Computed values

compound & space group & method & remark & result \\
\hline
Rb6Si2O7 & P21/c & DFT-r2SCAN & - & effective mass of holes at 6° to the c-axis 3.5 m0; hole effective mass along [010] 4.4 m0; m* of holes at 6° from the normal to (100) 14 m0 \\
MgCd2AsClI2 & Pm & DFT-PBEsol & without LO-TO splitting & ω$_{max}$(Γ) 300 cm⁻¹ \\